## GeBr2 (Pbcn)
r2SCAN meta-GGA results
smallest principal value of the conduction-band effective mass tensor: 0.36 m0
m*_e along the heaviest axis: 0.44 m0
electron density-of-states effective mass: 0.40 m0
splitting between the lowest and next conduction bands at the conduction band minimum: 0.29 eV
minimum energy separation to the next conduction band for states near the CBM: 0.16 eV
lowest hole effective mass in any crystal direction: 0.42 m0

## NaCdSb (Pnma)
r2SCAN meta-GGA results
smallest principal value of the conduction-band effective mass tensor: 0.10 m0
m*_e along the heaviest axis: 2.83 m0
electron density-of-states effective mass: 0.32 m0
splitting between the lowest and next conduction bands at the conduction band minimum: 0.08 eV
minimum energy separation to the next conduction band for states near the CBM: 0.07 eV
lowest hole effective mass in any crystal direction: 0.33 m0

## orthorhombic Ca5Sb2O2 (No. 55)
r2SCAN meta-GGA results
smallest principal value of the conduction-band effective mass tensor: 0.28 m0
m*_e along the heaviest axis: 0.94 m0
electron density-of-states effective mass: 0.41 m0
splitting between the lowest and next conduction bands at the conduction band minimum: 0.15 eV
minimum energy separation to the next conduction band for states near the CBM: 0.10 eV
energy of the lowest opposite-spin conduction state above the conduction band minimum: 0.00 eV

## CsCuMgSe2 (I-4m2)
a calculation of effective masses (r2SCAN on HSE06's structure, without spin-orbit coupling) results
smallest principal value of the conduction-band effective mass tensor: 0.23 m0
m*_e along the heaviest axis: 0.24 m0
electron density-of-states effective mass: 0.22 m0
splitting between the lowest and next conduction bands at the conduction band minimum: 1.27 eV
minimum energy separation to the next conduction band for states near the CBM: 1.09 eV
average hole effective mass: 1.54 m0

## orthorhombic BiICl2 (No. 62)
r2SCAN+D3 results
smallest principal value of the conduction-band effective mass tensor: 0.27 m0
m*_e along the heaviest axis: 3.79 m0
electron density-of-states effective mass: 2.08 m0
splitting between the lowest and next conduction bands at the conduction band minimum: 0.02 eV
minimum energy separation to the next conduction band for states near the CBM: 0.00 eV
lowest hole effective mass in any crystal direction: 1.40 m0

## monoclinic ZrSe3 (No. 11)
a calculation of effective masses (r2SCAN on HSE06+D3's structure, without spin-orbit coupling) results
smallest principal value of the conduction-band effective mass tensor: 0.12 m0
m*_e along the heaviest axis: 6.60 m0
electron density-of-states effective mass: 1.37 m0
splitting between the lowest and next conduction bands at the conduction band minimum: 0.45 eV
minimum energy separation to the next conduction band for states near the CBM: 0.23 eV
average hole effective mass: 0.51 m0

## monoclinic KSbS2 (No. 15)
DFT (PBE) results
smallest principal value of the conduction-band effective mass tensor: 0.44 m0
m*_e along the heaviest axis: 4.08 m0
electron density-of-states effective mass: 1.50 m0
splitting between the lowest and next conduction bands at the conduction band minimum: 0.11 eV
minimum energy separation to the next conduction band for states near the CBM: 0.00 eV
lowest hole effective mass in any crystal direction: 1.04 m0

## trigonal YCsTe2 (No. 156)
r2SCAN+rVV10 results
smallest principal value of the conduction-band effective mass tensor: 0.44 m0
m*_e along the heaviest axis: 1.26 m0
electron density-of-states effective mass: 1.46 m0
splitting between the lowest and next conduction bands at the conduction band minimum: 0.34 eV
minimum energy separation to the next conduction band for states near the CBM: 0.14 eV
lowest hole effective mass in any crystal direction: 0.44 m0